Simulation summary

Q: What does r2SCAN+U give for Sr2Co(SeO3)3 (P-1)?
A: The S_vib(50 K) is 36 J/(mol K), the S_vib(100 K) is 116 J/(mol K), the S_vib(200 K) is 255 J/(mol K), the S_vib(298 K) is 363 J/(mol K), the S_vib(600 K) is 590 J/(mol K) and the S_vib(1000 K) is 771 J/(mol K).